First-principles data

Compound  Space group  Theory  Result
Hf3S4Se2  P3m1  PET-MAD-S 1.6+D3(BJ) (machine-learned potential)  unit cell volume (9 atoms) 208.9 Å³
intermetallic MnGa2Al6  P-6  SOGGA  unit cell volume (9 atoms) 139.5 Å³; volume per atom 15.51 Å³
tungsten molybdenum selenide W3MoSe8  Pmm2  CHGNet 0.3.0+D3(BJ) (machine-learned potential)  unit cell volume 239.6 Å³; number of formula units Z 1; volume per atom 19.96 Å³
MgCd3Se2Te2  P3m1  r2SCAN meta-GGA  unit cell volume 253.0 Å³; number of atoms in the cell 8
gallium aluminum arsenide GaAlAs2  R3m  optB88-vdW  unit cell volume (hexagonal axes) 565.0 Å³; number of formula units Z 6
C2Ge10SiSn3  Cm  GGA-PBEsol  unit cell volume (32 atoms) 686.0 Å³; volume per atom 21.44 Å³
tungsten ruthenium oxide WRuO4  P-421m  GGA-PBEsol  unit cell volume 128.9 Å³; number of formula units Z 2
barium aluminum sulfide  P4/nbm  r2SCAN+rVV10  unit cell volume (14 atoms) 353.1 Å³
NaGdHgPb  F-43m  r2SCAN meta-GGA  unit cell volume (16 atoms) 423.7 Å³
barium lead tin oxide BaPbSn2O6  P4/mmm  GGA-PBEsol  unit cell volume (10 atoms) 138.4 Å³; volume per atom 13.84 Å³
intermetallic Na4CaCd12In12  I-43m  r2SCAN meta-GGA  unit cell volume 1398 Å³; number of formula units Z 2
intermetallic Ca2GaSn  P4/mmm  GGA-PBEsol  unit cell volume (4 atoms) 102.7 Å³; volume per atom 25.67 Å³
Ge5Hf2O24Sr8Ti  I41/amd  r2SCAN meta-GGA  unit cell volume (160 atoms) 1890 Å³
tungsten tin sulfide WSnS4  Imma  PET-OMAD-S (machine-learned potential)  unit cell volume 532.2 Å³; number of atoms in the cell 24
lithium scandium niobium oxide LiSc2NbO6  R3  MACE-MPA-0 (machine-learned potential)  unit cell volume (hexagonal axes) 360.3 Å³; number of atoms in the cell 30
hafnium zirconium selenide HfZr2Se6  P-3m1  HSE06+D3  unit cell volume (9 atoms) 213.6 Å³